At the r2SCAN+rVV10 level, the (001) surface of orthorhombic Li₃Cd₂In₃ (space group Immm) shows a surface energy of 0.73 J/m².
According to r2SCAN, the (101̄) surface of monoclinic BaLa₃SbSi₃O₁₃ (space group P2₁) has a surface energy of 0.96 J/m².
At the r2SCAN+rVV10 level, the (202̄1) surface of β-Na₂S₂ (space group P6₃/mmc) (remark: may be polar) shows a surface energy of 0.52 J/m².
According to r2SCAN, the (10-10) surface of Sr2IrO4 (space group P-62m) has a surface energy of 1.07 J/m².
According to r2SCAN, the (0001) surface of rhombohedral Sr₃(BO₃)₂ (space group R3̄c) has a surface energy of 0.60 J/m².
According to r2SCAN, the (111) surface of tetragonal Ba₄La₂Cu₄Ta₂O₁₇ (space group P4/mmm) has a surface energy of 1.15 J/m².
According to r2SCAN+rVV10, the (011) surface of Cs2MnSnTe4 (space group Fddd) (ending in Cs over Te) has a surface energy of 0.19 J/m².
According to r2SCAN, the (211) surface of CaPd2As (space group Pnma) has a surface energy of 0.86 J/m².
At the HSE12s level, the (101) surface of tetragonal Sc₃Au₂Cu (space group P4/mmm) (t_film = 12.6 Å) (remark: doubtful: it includes the strain energy of another functional's geometry) shows a surface energy of 1.56 J/m².
At the r2SCAN level, the (110) surface of monoclinic Sr₃In₂(AsO₄)₄ (space group P2₁/c) (remark: may be polar) shows a surface energy of 0.81 J/m².
At the r2SCAN level, the (120) surface of orthorhombic Bi₂WO₆ (space group Pca2₁) (remark: perhaps lowered by a distortion) shows a surface energy of 0.68 J/m².
According to r2SCAN, the (112̄0) surface of hexagonal ZnTe (space group P6₄22) (t_film = 9.2 Å) has a surface energy of 0.40 J/m². Experiment gives ZnTe (F-43m) a surface energy of 0.56 J/m² ((110) face, fracture energy, fracture experiments).
According to r2SCAN, the (11-20) surface of Pr4NS3Cl3 (space group P63mc) (ending in Cl (out of PrSCl) over PrS (out of PrSCl) and Pr2NSCl) has a surface energy of 0.38 J/m².
At the r2SCAN level, the (0001) surface of rhombohedral Gd₃InO₆ (space group R3̄) (remark: may be polar) shows a surface energy of 1.36 J/m².
According to r2SCAN, the (100) surface of monoclinic Li₃CuV₄O₁₂ (space group C2) has a surface energy of 0.60 J/m².
At the PBEsol level, the (110) surface of orthorhombic LiSb₃O₄Cl₂ (space group Amm2) (t_film = 3.7 Å) shows a surface energy of 0.38 J/m².